Calculated properties

According to r2SCAN meta-GGA, orthorhombic LiNdO₂ in Cmcm, no. 63 has a cell volume (Z = 4) of 213.0 Å³.
At the PET-OMat-S (machine-learned potential) level, rhombohedral Au₃NbS₃Se in R3m, no. 160 shows a unit cell volume (hexagonal axes, 24 atoms) of 658.4 Å³.
At the DFT (PBEsol) level, B2 IrAl in Pm-3m shows a unit cell volume (2 atoms) of 26.74 Å³.
According to r2SCAN+rVV10, rhombohedral Ba₅Ru₂O₉I₂ in R-3m, no. 166 has a volume of the unit cell (hexagonal axes) of 1165 Å³, a number of atoms in the cell of 54 and a volume per atom of 21.57 Å³.
According to r2SCAN meta-GGA, tetragonal PbPrO in P4/nmm, no. 129 has a volume of the unit cell of 141.7 Å³ and a number of atoms in the cell of 6.
At the r2SCAN meta-GGA level, monoclinic Cu₂Ti₂O₅ in Cm, no. 8 shows a unit cell volume of 451.8 Å³, a number of atoms in the cell of 36 and a volume per atom of 12.55 Å³.
At the r2SCAN+rVV10 level, monoclinic Y₂MgCd₃As₂Se₄ in Cm, no. 8 shows a unit cell volume of 621.6 Å³ and a number of formula units Z of 2.
At the r2SCAN+rVV10 level, cubic CsKAgAuCl₆ in F-43m, no. 216 shows a cell volume of 1044 Å³ and a number of atoms in the cell of 40.
According to r2SCAN meta-GGA, orthorhombic Nb₂Ru₃Sn in Cmmm, no. 65 has a volume of the unit cell (Z = 2) of 191.9 Å³.
At the r2SCAN+D3 level, monoclinic AsTeSe₄ in C2/m, no. 12 shows a volume of the unit cell (12 atoms) of 298.9 Å³ and a volume per atom of 24.91 Å³.
At the r2SCAN meta-GGA level, Sc2PtGa in P4/mmm shows a conventional cell volume of 72.72 Å³ and a number of atoms in the cell of 4.
According to DFT (PBE), orthorhombic InAuS in Cmme, no. 67 (remark: doubtful: it relaxed to a cell whose proportions differ from the given one's by over 8%) has a unit-cell volume (Z = 4) of 377.0 Å³ and a volume per atom of 31.42 Å³.
At the r2SCAN meta-GGA level, orthorhombic BaInBrF in Cmcm, no. 63 shows a volume of the conventional unit cell (Z = 8) of 910.7 Å³.
According to PET-OMat-S (machine-learned potential), Na2MnGeS4 in I-4 has a unit-cell volume of 386.1 Å³, a number of atoms in the cell of 16 and a volume per atom of 24.13 Å³.
According to DFT (PBEsol), InGa3As4 in I-42m has a unit cell volume of 383.0 Å³, a number of formula units Z of 2 and a volume per atom of 23.94 Å³.
According to SevenNet-0 (machine-learned potential), trigonal Mg₃O₂Te in P-3m1, no. 164 (remark: doubtful: it relaxed to a cell whose proportions differ from the given one's by over 8%) has a cell volume of 88.80 Å³ and a number of atoms in the cell of 6.